Computed values

| Compound | Symmetry | Case | Method | Remark | Result |
|---|---|---|---|---|---|
| ScAlTeO6 | P-31c | Mg on Sc's site | r2SCAN with HSE06 band edges | further charges may be stable | acceptor ionization energy (1-/0) 1.29 eV; charge-state transition level (1-/0) under the CBM 4.01 eV |
| zircon-type ScAsO4 | I41/amd | interstitial O | r2SCAN with HSE06 band edges | further charges may be stable | charge-state transition level (2-/0) referenced to the VBM 2.84 eV; charge-state transition level (2-/0) under the CBM 3.16 eV |
| BaMgO2 | #129 | Li_Mg | DD-RSH-CAM | further charges may be stable | acceptor ionization energy (1-/0) 1.76 eV; charge-state transition level (1-/0) under the CBM 3.90 eV |
| skutterudite Co2Ge3S3 | R-3 | Ge vacancy, site 18f at 0.01 0.84 0.34 | r2SCAN with HSE06 band edges | further charges may be stable | charge-state transition level (2-/1-) referenced to the VBM 0.12 eV; charge-state transition level (2-/1-) under the CBM 1.07 eV; charge-state transition level (3-/2-) referenced to the VBM 1.09 eV; charge-state transition level (3-/2-) under the CBM 0.10 eV |
| β-BH4Na | #137 | H_i | r2SCAN with HSE06 band edges | - | charge-state transition level (1-/1+) referenced to the VBM 4.19 eV; charge-state transition level (1-/1+) under the CBM 3.42 eV |
| CCa5O11Si2 | #14 | Ca_i | r2SCAN with HSE06 band edges | further charges may be stable | charge-state transition level (1+/2+) referenced to the VBM 3.96 eV; charge-state transition level (1+/2+) under the CBM 2.43 eV; charge-state transition level (0/1+) referenced to the VBM 4.09 eV; donor ionization energy (0/1+) 2.30 eV |
| B2C2Ca | #140 | C_i | r2SCAN with HSE06 band edges | - | acceptor ionization energy (1-/0) 0.80 eV; charge-state transition level (1-/0) under the CBM 0.20 eV |
| dolomite CaMg(CO3)2 | R-3 | Ca vacancy | HSE06 hybrid DFT | - | acceptor ionization energy (1-/0) 1.15 eV; charge-state transition level (1-/0) under the CBM 6.06 eV; charge-state transition level (2-/1-) referenced to the VBM 1.57 eV; charge-state transition level (2-/1-) under the CBM 5.64 eV |